Task: estimate the r²SCAN result for RbMgCuC4 (I-4m2).
Answer: net moment 0.00 μB/formula unit

Task: estimate the r2SCAN+rVV10 result for Cs3As (Pm-3m).
Answer: net moment 0.00 μB/formula unit

Q: What does r²SCAN give for AgYTe2 (R-3m)?
A: The net moment is 0.00 μB/formula unit.

Task: estimate the GAM result for CrHfC2 (I41/amd) (remark: another spin order may be lower).
Answer: net moment 1.80 μB/formula unit

Task: estimate the GGA-PBEsol result for Ba2SrWO6 (C2/m).
Answer: net moment 0.00 μB/formula unit

Q: What does LDA give for L12 MnNi3 (Pm-3m)?
A: The net moment is 4.39 μB/formula unit.

Task: estimate the r²SCAN result for Li2MgSiO4 (Pc).
Answer: net moment 0.00 μB/formula unit

Task: estimate the HSEsol result for La11Au12SiBi16 (P1).
Answer: net moment 0.00 μB/formula unit

Q: What does r²SCAN give for Ti8CuBi2 (C2/m)?
A: The net moment is 0.00 μB/formula unit.

Q: What does r²SCAN give for Ba2AgIrO6 (I4/m)?
A: The net moment is 0.00 μB/formula unit.

Task: estimate the r²SCAN result for dolerophanite (Cu2O(SO4)).
Answer: net moment 0.00 μB/formula unit

Q: What does r²SCAN give for Fe2Al2SiTe2 (P21/m)?
A: The net moment is 0.00 μB/formula unit.

Q: What does r²SCAN give for Ca3Sn2O7 (Cmc21)?
A: The net moment is 0.00 μB/formula unit.

Task: estimate the r²SCAN result for La2Sc2Si2O (I4/mmm).
Answer: net moment 1.65 μB/formula unit

Q: What does r²SCAN give for VFe2Ir (F-43m)?
A: The net moment is 5.3 μB/formula unit.

Q: What does r²SCAN give for Rb6BaCa4Zr3O14 (C2/m)?
A: The net moment is 0.00 μB/formula unit.

Task: estimate the HSE result for PdPt2Se3 (Pccm).
Answer: net moment 0.00 μB/formula unit

Q: What does r²SCAN give for Ru3Co2Ni2 (R-3m) (remark: another spin order may be lower)?
A: The net moment is 7.00 μB/formula unit.

Task: estimate the r²SCAN result for In4Al3P7 (Imm2).
Answer: net moment 0.00 μB/formula unit

Task: estimate the HSE result for LaMoN3 (C2/c).
Answer: net moment 0.00 μB/formula unit

Q: What does LDA+U give for BaSr2FeSn2O9 (P-3m1) (remark: another spin order may be lower)?
A: The net moment is 4.00 μB/formula unit.

Task: estimate the r²SCAN result for MnFe2PdPt2 (P4mm) (remark: not the ground state).
Answer: net moment 11.62 μB/formula unit

Q: What does rVV10 give for VW3S4Te4 (P3m1) (remark: another spin order may be lower)?
A: The net moment is 0.71 μB/formula unit.

Q: What does r2SCAN+rVV10 give for RbH2IBr2 (Cm)?
A: The net moment is 0.00 μB/formula unit.

Q: What does r²SCAN give for EuNb8O14 (Pbam) (remark: the magnetic order is undecided)?
A: The net moment is 6.93 μB/formula unit.

Task: estimate the GGA-PBEsol result for UFeGa (P-62m).
Answer: net moment 0.44 μB/formula unit

Task: estimate the GGA-PBEsol result for B2 BeCo.
Answer: net moment 0.38 μB/formula unit

Q: What does r²SCAN give for TlCuPSe3 (P21/c)?
A: The net moment is 0.00 μB/formula unit.

Q: What does r2SCAN+rVV10 give for RbTb2Ag3Te5 (Cmcm) (remark: 4f moments left out)?
A: The net moment is 0.00 μB/formula unit.

Q: What does MN15-L give for Cu4P6N12O (I-43m) (remark: another spin order may be lower)?
A: The net moment is 4.00 μB/formula unit.

Task: estimate the GGA-PBEsol result for CaMg4Zn (Pmma).
Answer: net moment 0.00 μB/formula unit

Task: estimate the HSE result for MgIrO4 (P21/c).
Answer: net moment 0.00 μB/formula unit